First-principles data

[r²SCAN+rVV10] Sn2ZrSe4 (R-3m): formation energy = -0.89 eV/atom
[r²SCAN shifted to the HSE06 gap] SnScTlF6 (P3): refractive index at long wavelengths = 1.70, electronic permittivity = 2.90, refractive index at 589 nm = 1.73, birefringence at long wavelengths = 0.051, birefringence at 589 nm = 0.056, Abbe number = 33
[r²SCAN+rVV10] NH4CH2NS2 (Pca21): formation energy = -0.27 eV/atom
[r²SCAN + SOC] HT-PtTiGe (Pnma), p-type conduction (remark: The undoped crystal's own electrons and holes change the coefficient by 10 μV/K or more up to 10²⁰ per cm³ at 300 K, up to 10²¹ at 600 K and up to 10²¹ at 900 K, and the second set's often at heavier doping and lower temperature too. Those values hang on the overlap, and on giving electrons and holes the same relaxation time. HSE06 gives these bands no gap): Seebeck coefficient at 900 K (doping 1e+18 per cm³) = 12 μV/K, Seebeck coefficient at 900 K (doping 1e+19 per cm³) = 12 μV/K, Seebeck coefficient at 900 K (doping 1e+20 per cm³) = 18 μV/K, Seebeck coefficient at 900 K (doping 1e+21 per cm³) = 59 μV/K
[r²SCAN+U] BiVO5P (P-1) (remark: without LO-TO splitting): highest zone-center phonon frequency = 1069 cm-1
[PBEsol+DMFT] Ni3PtFe2Mn2 (C2/m): largest lasting moment of a d shell in the paramagnet = 3.203 μB, largest instantaneous moment of a d shell = 3.443 μB
[DFT-HSE06] Pb2CaO2Br2 (C2/m): calculated band gap = 3.39 eV
[r²SCAN + SOC] SnPtTe (Pca21), p-type conduction (remark: The undoped crystal's own electrons and holes change the coefficient by 10 μV/K or more up to 10¹⁹ per cm³ at 300 K, up to 10²⁰ at 600 K and up to 10²⁰ at 900 K, and the second set's often at heavier doping and lower temperature too. Those values hang on the gap, and on giving electrons and holes the same relaxation time. r2SCAN usually makes a gap too narrow. HSE06 gives these bands a gap of 0.17 eV): highest power factor over relaxation time (with a coefficient of at least 100 microvolt per K, 300 K) = 27 ×10¹⁰ W/(m K² s)